DFT results

- hexagonal GaN(11-20) with a cubic LiBr(100) overlayer: r2SCAN+rVV10 work of separation W_sep 1.25 J/m^2, closest atomic contact across the interface 1.99 Å, interfacial dipole shift -0.808 eV
- tetragonal BaTiO3(110) with a trigonal BaZnO2(01-12) overlayer: r2SCAN+rVV10 work of separation W_sep 2.24 J/m^2, closest atomic contact across the interface 1.92 Å, interfacial dipole shift -0.691 eV
- cubic BaSnO3(110) with a rhombohedral B6P(10-11) overlayer: r2SCAN+rVV10 work of separation W_sep 2.99 J/m^2, closest atomic contact across the interface 1.43 Å, interfacial dipole shift 1.68 eV
- rhombohedral B6As(01-12) with a monoclinic Sr2B2O5(100) overlayer: r2SCAN+rVV10 work of separation W_sep 1.58 J/m^2, closest atomic contact across the interface 1.49 Å, interfacial dipole shift -4.30 eV
- orthorhombic Rb2ZnCl4(001) with an orthorhombic Ag2SiO3(001) overlayer: r2SCAN+rVV10 work of separation W_sep 0.70 J/m^2, closest atomic contact across the interface 2.02 Å, interfacial dipole shift 0.09 eV
- R-3m Bi3Se4(0001) on F-43m SiC(110): r2SCAN+rVV10 (remark: this method failed a lab check: work of separation) work of separation W_sep 1.76 J/m^2
- rhombohedral RbHoS2(10-14) with a tetragonal Ni3P(110) overlayer: r2SCAN+rVV10 (remark: this method failed a lab check: work of separation) work of separation W_sep 0.96 J/m^2
- hexagonal BeO(10-10) with a hexagonal AlN(10-10) overlayer: r2SCAN+rVV10 work of separation W_sep 1.23 J/m^2, closest atomic contact across the interface 1.69 Å, interfacial dipole shift 0.260 eV
- chalcopyrite AgInTe2(110) with a rock-salt NaI(110) overlayer: r2SCAN+rVV10 work of separation W_sep 0.461 J/m^2, closest atomic contact across the interface 2.97 Å, interfacial dipole shift -0.682 eV
- double-layer SiAs: r2SCAN+rVV10 ideal work of separation 0.253 J/m^2, shear stiffness 18.1 GPa/nm, vertical distance between the layers' facing surface atoms 2.30 Å
- cubic ZrO2(110) with a monoclinic MgWO4(110) overlayer: r2SCAN+rVV10 work of separation W_sep 2.58 J/m^2, closest atomic contact across the interface 1.98 Å, interfacial dipole shift 1.10 eV
- cubic TaN(100) with a hexagonal Zr5Si3(10-10) overlayer: r2SCAN+rVV10 work of separation W_sep 3.21 J/m^2, closest atomic contact across the interface 2.17 Å, contact potential difference 0.579 eV
- tetragonal Ta2Ni(211) with a MoSi2-type TaNi2(112) overlayer: r2SCAN+rVV10 work of separation W_sep 5.25 J/m^2, closest atomic contact across the interface 2.32 Å, contact potential difference 0.00 eV
- cubic CoSi2(111) with an orthorhombic PtGe2(101) overlayer: r2SCAN+rVV10 work of separation W_sep 2.46 J/m^2, closest atomic contact across the interface 2.37 Å
- tetragonal ZnSnP2(100) with a cubic AlAs(100) overlayer, lattice match 2: r2SCAN+rVV10 ideal work of separation 2.39 J/m^2, minimum atom–atom separation across the interface 2.37 Å, potential step due to the interface dipole 0.79 eV
- Fddd BaAu2P4(011) on P63/mmc MoSe2(0001): r2SCAN+rVV10 work of separation W_sep 0.374 J/m^2, closest atomic contact across the interface 2.98 Å, interfacial dipole shift 0.313 eV